DFT results

Formula & Space group & Method & E$_{hull}$ [meV atom⁻¹] & Cohesive energy (E$_{coh}$) [eV per atom] & N(E$_{F}$) [per eV per atom] & Bare electronic specific heat coefficient γ [mJ/(mol K²)] & ρ [g cm⁻³] \\
\hline
MgCu2Zn3 & P63/mmc & r²SCAN & 90 & 2.39 & 0.22 & 3.06 & 6.89 \\